Computed values

crystal; symmetry; method; result
EuSiN2; I-42d, no. 122; r²SCAN; "convex hull distance ΔE_hull 41 meV atom⁻¹; cohesive energy (E_coh) 5.45 eV/atom; density 6.70 g cm⁻³"
Ag5VS4Cl2; Amm2, no. 38; r²SCAN; "convex hull distance ΔE_hull 10 meV atom⁻¹; cohesive energy (E_coh) 3.32 eV/atom; density 5.04 g cm⁻³"
C7H12N6; P-1, no. 2; r2SCAN+rVV10; "convex hull distance ΔE_hull 202 meV atom⁻¹; cohesive energy (E_coh) 4.47 eV/atom; density 1.52 g cm⁻³"
CsMnInTe3; C2/c, no. 15; r2SCAN+rVV10; "convex hull distance ΔE_hull 3 meV atom⁻¹; cohesive energy (E_coh) 3.20 eV/atom; density 4.91 g cm⁻³; formation energy E_f calculated with spin–orbit coupling (SOC) -0.794 eV/atom"